First-principles data

SrFe2IrO6(O2) [P-1] was studied in r²SCAN+U, where its Fe-projected spin moment magnitude from a calculation with spin-orbit coupling equals 3.76 μB and its Ir-projected spin moment magnitude from a calculation with spin-orbit coupling equals 0.88 μB.
Within r²SCAN+U, PbCrSbO6 [P-31c] is found to have a Cr-projected spin moment magnitude from a calculation with spin-orbit coupling of 2.38 μB.
GaUI6 [C2/m] was studied in r²SCAN+rVV10, where its U-projected spin moment magnitude from a calculation with spin-orbit coupling equals 1.64 μB.
Cs2GaNpCl6 [Fm-3m] was studied in r²SCAN+rVV10, where its Np-projected spin moment magnitude from a calculation with spin-orbit coupling equals 3.53 μB.
Within r²SCAN+rVV10, C10H8Br2CuI2N2 [C2/c] is found to have a Cu-projected spin moment magnitude from a calculation with spin-orbit coupling of 0.52 μB.
Within r2SCAN, La4CmN5 [I4] is found to have a Cm-site μ_spin magnitude (incl. SO coupling) of 6.08 μB.
Within r²SCAN+U, TlPbNpCl6 [P-31c] is found to have a Np-projected spin moment magnitude from a calculation with spin-orbit coupling of 3.58 μB and a total spin moment (SOC included) of 3.88 μB per formula unit.
Within r2SCAN, Cu3Al4PaO12 [Im-3] is found to have a Cu-projected spin moment magnitude from a calculation with spin-orbit coupling of 0.47 μB and a total spin moment (SOC included) of 2.00 μB per formula unit.
RaNi3V2O8(OH)2 [R-3m] was studied in r²SCAN+U, where its Ni-projected spin moment magnitude from a calculation with spin-orbit coupling equals 1.67 μB.
Ca3EuI8 [R-3m] was studied in r²SCAN+rVV10, where its Eu-projected spin moment magnitude from a calculation with spin-orbit coupling equals 6.90 μB and its total spin moment (SOC included) equals 6.98 μB per formula unit.
YNi4Pt8 [I4/mmm] was studied in r2SCAN, where its Ni-projected spin moment magnitude from a calculation with spin-orbit coupling equals 0.90 μB, its Pt-projected spin moment magnitude from a calculation with spin-orbit coupling equals 0.26 μB and its total spin moment (SOC included) equals 5.32 μB per formula unit.
Na3UO4 [I4/mmm] was studied in r²SCAN+U, where its U-projected spin moment magnitude from a calculation with spin-orbit coupling equals 0.78 μB.
Within r2SCAN, MnAu6Al [I4/mmm] is found to have a Mn-projected spin moment magnitude from a calculation with spin-orbit coupling of 4.09 μB and a total spin moment (SOC included) of 4.08 μB per formula unit.
Sr2GdOsO6 [P21/c] was studied in r2SCAN, where its Gd-projected spin moment magnitude from a calculation with spin-orbit coupling equals 6.79 μB and its Os-projected spin moment magnitude from a calculation with spin-orbit coupling equals 1.33 μB.
RbPaBr5 [C2/c] was studied in r²SCAN+rVV10, where its Pa-projected spin moment magnitude from a calculation with spin-orbit coupling equals 0.89 μB.
Np2ZrS6 [C2/m] was studied in r²SCAN+rVV10, where its Np-projected spin moment magnitude from a calculation with spin-orbit coupling equals 2.76 μB.
Within r²SCAN+U+rVV10, MnICl [P21/m] is found to have a Mn-projected spin moment magnitude from a calculation with spin-orbit coupling of 4.48 μB.
Within r²SCAN+U, Mn3Sn(PO4)6 [P1] is found to have a Mn-projected spin moment magnitude from a calculation with spin-orbit coupling of 2.53 μB.
Within r²SCAN+U+rVV10, Ni(NH3)6(I3)2 [C2/c] is found to have a Ni-projected spin moment magnitude from a calculation with spin-orbit coupling of 1.69 μB.
K4La3US8 [R-3m] was studied in r²SCAN+rVV10, where its U-projected spin moment magnitude from a calculation with spin-orbit coupling equals 2.41 μB.
Within r2SCAN, YbPd [Pnma] is found to have an Yb-projected spin moment magnitude from a calculation with spin-orbit coupling of 0.19 μB.
Within r²SCAN+rVV10, RbAmS2 [R-3m] is found to have an Am-projected spin moment magnitude from a calculation with spin-orbit coupling of 5.67 μB and a total spin moment (SOC included) of 5.84 μB per formula unit.
Within r²SCAN+rVV10, K2Y2PuS6 [C2/m] is found to have a Pu-projected spin moment magnitude from a calculation with spin-orbit coupling of 3.77 μB and a total spin moment (SOC included) of 3.86 μB per formula unit.
Cs2PuO2Cl4 [C2/m] was studied in r²SCAN+rVV10, where its Pu-projected spin moment magnitude from a calculation with spin-orbit coupling equals 1.49 μB and its total spin moment (SOC included) equals 1.87 μB per formula unit.